DFT results

compound & space group & functional & result \\
\hline
tetragonal Ta$_{6}$CrRu & #139 & r²SCAN & mean Bader charge (Ta) 0.27 e; mean Bader charge (Cr) -0.11 e; mean Bader charge (Ru) -1.51 e \\
tetragonal MgZr$_{4}$Zn$_{3}$ & #123 & r²SCAN & mean Bader charge (Mg) 1.34 e; mean Bader charge (Zr) 0.74 e; mean Bader charge (Zn) -1.44 e \\
triclinic CsHg$_{2}$VCl$_{8}$ & #2 & r2SCAN+rVV10 & mean Bader charge (Cs) 0.89 e; mean Bader charge (Hg) 0.93 e; mean Bader charge (V) 1.75 e; mean Bader charge (Cl) -0.56 e \\
cubic SrZrF$_{6}$ & #225 & r²SCAN & mean Bader charge (Sr) 1.77 e; mean Bader charge (Zr) 2.90 e; mean Bader charge (F) -0.78 e \\
orthorhombic YCrO$_{3}$ & #62 & r2SCAN+U & mean Bader charge (Y) 2.24 e; mean Bader charge (Cr) 1.85 e; mean Bader charge (O) -1.36 e \\
tetragonal Au$_{2}$RhIn & #123 & r²SCAN & mean Bader charge (Au) -0.35 e; mean Bader charge (Rh) -0.22 e; mean Bader charge (In) 0.92 e \\
orthorhombic TiRuP & #62 & r²SCAN & mean Bader charge (Ti) 1.47 e; mean Bader charge (Ru) -0.53 e; mean Bader charge (P) -0.94 e \\
cubic PdCuAl$_{2}$ & #225 & r²SCAN & mean Bader charge (Pd) -2.46 e; mean Bader charge (Cu) -0.93 e; mean Bader charge (Al) 1.69 e \\
rhombohedral Ag₆Br₁₂Th & R3̄ & r2SCAN+rVV10 & mean Bader charge (Ag) 0.59 e; mean Bader charge (Th) 2.44 e; mean Bader charge (Br) -0.50 e \\
orthorhombic Ca$_{2}$PdAuAl$_{4}$ & #38 & r²SCAN & mean Bader charge (Ca) 1.37 e; mean Bader charge (Pd) -3.01 e; mean Bader charge (Au) -3.28 e; mean Bader charge (Al) 0.89 e \\
trigonal Sc$_{7}$Mg$_{2}$ & #162 & r²SCAN & mean Bader charge (Mg) -0.60 e \\
LaAg5 & P6/mmm & r²SCAN & mean Bader charge (La) 1.59 e; mean Bader charge (Ag) -0.32 e \\